Computed values

BeZn4Se3Te2 (Imm2) | r²SCAN | lowest optical phonon frequency at Γ (imaginary shown as negative) 47.64 1/cm | orientationally averaged electronic relative permittivity εr,∞ 6.859 | n∞ (orientational average) 2.619